First-principles data

nickel(III) sulfate (Ni2(SO4)3) (C2/c) / r2SCAN+U / energy of formation -1.3 eV per atom
strontium bismuth plutonium oxide (SrBiPuO6) (P-31c) / r2SCAN / energy of formation -2.3 eV per atom